{"formula": "NaFe3Cl12 (sodium iron chloride)", "sg": "R3c", "case": "recoil-free γ-ray resonance absorption by iron-57", "xc": "r2SCAN+rVV10", "δ(Fe) relative to α-Fe [mm/s]": 0.20, "ΔEQ(Fe) [mm/s]": 0.36, "electric field gradient (EFG) Vzz at iron nuclei [×10²¹ V/m²]": 1.92, "ηQ(Fe)": 0.88, "spin moment projected onto the Fe atomic sphere [μB]": 3.54}